Ti5ZnAl2 (I4/mmm)
functional: DFT (r2SCAN)
400–700 nm absorption cross section per volume of a sphere in water in the small-particle limit: 15 μm²/μm³
700–1350 nm absorption cross section per volume of a sphere in water in the small-particle limit: 4.6 μm²/μm³

triclinic CuMoSe4 (P-1)
functional: DFT (PBEsol)
electronic DOS in a window of about ±0.4 eV centered on the Fermi energy: 0.522 states/eV per atom